Computed values

- AcSBr (R3̄m): r²SCAN crystallographic density Dx 5.81 g/cm³, energy above the convex hull of competing phases 18 meV per atom, cohesive energy of the solid 5.08 eV per atom